Calculated properties

With PET-MAD-S 1.6 (machine-learned potential), we obtain for Fr₂LiScBr₂Cl₄ (I4/mmm) a volume of the unit cell of 589.8 Å³ and a number of atoms in the cell of 20.
With r2SCAN+U, we obtain for Ca₂CoMoO₆ (P2₁/c) a volume of the unit cell of 231.2 Å³ and a number of atoms in the cell of 20.
With r2SCAN, we obtain for K₄Mg₂PbSn (Amm2) a volume of the unit cell (16 atoms) of 632.8 Å³.
With r2SCAN, we obtain for Co (Fm3̄m) a volume of the unit cell of 43.30 Å³ and a number of atoms in the cell of 4.
With PBEsol, we obtain for GaAlAs₂ (C2/m) a volume of the unit cell of 372.5 Å³ and a number of formula units Z of 4.
With PET-OMat-S (machine-learned potential), we obtain for Mn₄Co₃NiAl₄Si₄ (P4̄3m) a volume of the unit cell (16 atoms) of 179.2 Å³ and a volume per atom of 11.20 Å³.
With r2SCAN, we obtain for BaMo₂O₆ (C2/m) a volume of the unit cell (Z = 2) of 272.2 Å³.
With r2SCAN, we obtain for InGa₃P₂Sb₂ (R3m) a volume of the unit cell (hexagonal axes) of 619.9 Å³ and a number of formula units Z of 3.
With r2SCAN, we obtain for Mn₄Co₈Ga₃Ge (R3̄m) a volume of the unit cell (hexagonal axes) of 549.1 Å³, a number of formula units Z of 3 and a volume per atom of 11.44 Å³.
Calculations on Sr2Ir3Ga9 (C2/c) with r2SCAN yield a volume of the unit cell (Z = 4) of 982.8 Å³.
Calculations on CsCrAs₂Te₇ (C2) with MACE-MPA-0 (machine-learned potential) yield a volume of the unit cell of 895.2 Å³ and a number of formula units Z of 2.
Calculations on SbOBr₂I (C2/m) with rev-vdW-DF2 yield a volume of the unit cell (Z = 4) of 564.4 Å³.
Calculations on TaNi2AlGe2 (I4mm) with HSE06 yield a volume of the unit cell (24 atoms) of 324.2 Å³ and a volume per atom of 13.51 Å³.
With r2SCAN, we obtain for Zr4W2Ga3C3 (C2/c) a volume of the unit cell of 731.5 Å³ and a number of formula units Z of 4.
Calculations on HfPt₂Cu (P4/mmm) with MACE-MPA-0 (machine-learned potential) yield a volume of the unit cell of 62.16 Å³ and a number of atoms in the cell of 4.
Calculations on Si₇C (Amm2) with HSE06 yield a volume of the unit cell (Z = 2) of 277.8 Å³.